First-principles data

Within r2SCAN+rVV10, C₆H₈N₂O₂S (space group P1̄, No. 2) is found to have a ΔE_hull of 165 meV atom⁻¹, an E_coh of 4.69 eV atom⁻¹ and a mass density of 1.59 g/cc.
Within r2SCAN+rVV10, Cs₂NpO₂Br₄ (space group C2/m, No. 12) is found to have a ΔE_hull of 7 meV atom⁻¹, an E_coh of 4.20 eV atom⁻¹, a mass density of 4.98 g/cc and a spin-orbit-corrected formation energy per atom of -2.198 eV atom⁻¹.
Within r2SCAN, Ba₂₀Ga₅Ir₇O₄₄ (barium gallium iridium oxide) (space group Pm, No. 6) is found to have a ΔE_hull of 0.0 meV atom⁻¹, an E_coh of 5.31 eV atom⁻¹, a mass density of 7.00 g/cc and a spin-orbit-corrected formation energy per atom of -2.293 eV atom⁻¹.
Within r2SCAN+U, Magnéli phase tetravanadium heptoxide is found to have a ΔE_hull of 0.0 meV atom⁻¹ and a mass density of 4.69 g/cc.
Tl₂CuCrBr₆ (thallium copper chromium bromide) (space group Fm3̄m, No. 225) was studied in r2SCAN+U+rVV10, where its ΔE_hull equals 39 meV atom⁻¹, its mass density equals 6.23 g/cc and its spin-orbit-corrected formation energy per atom equals -0.781 eV atom⁻¹.
Cu₂GaSbS₄ (space group Pmn2₁, No. 31) was studied in r2SCAN, where its ΔE_hull equals 113 meV atom⁻¹, its E_coh equals 3.53 eV atom⁻¹, its mass density equals 4.47 g/cc and its spin-orbit-corrected formation energy per atom equals -0.402 eV atom⁻¹.
Within r2SCAN+rVV10, RbGdCdTe₃ (rubidium gadolinium cadmium telluride) (space group Cmcm, No. 63) is found to have a ΔE_hull of 0.0 meV atom⁻¹, an E_coh of 3.59 eV atom⁻¹, a mass density of 5.76 g/cc and a spin-orbit-corrected formation energy per atom of -1.258 eV atom⁻¹.
Within r2SCAN+U, BiVO₃ (bismuth vanadium oxide) (space group P2₁/c, No. 14) is found to have a ΔE_hull of 57 meV atom⁻¹, a mass density of 8.51 g/cc and a spin-orbit-corrected formation energy per atom of -1.829 eV atom⁻¹.